Simulation summary

We ran DFT-r2SCAN on NdIr3 (space group R-3m) and found that its unscreened Drude ħω_p is 3.03 eV, its unscreened plasma energy (minimum over polarisation directions) is 2.92 eV, its lowest-energy plasmon is 14.31 eV, its negative of the ratio of the real to the imaginary part of the permittivity at 633 nm is 0.27, its solar absorptivity of the opaque material is 35 % and its fraction of daylight transmitted by a 10-nm-thick film is 16 %. We ran r²SCAN+SOC on conduction electrons in wolframite-type ScTaO₄ and found that its thermopower at 600 K for a doping level of 1e+18 cm⁻³ is -831 uV/K, its thermopower at 600 K for a doping level of 1e+19 cm⁻³ is -633 uV/K, its thermopower at 600 K for a doping level of 1e+20 cm⁻³ is -435 uV/K and its thermopower at 600 K for a doping level of 1e+21 cm⁻³ is -237 uV/K.